| crystal | symmetry | case | method | mean-field Néel temperature T_N from disordered spin configurations [K] |
|---|---|---|---|---|
| Ba2MnTeO6 | Fm-3m | transition: Néel | r2SCAN disordered spins | 47 |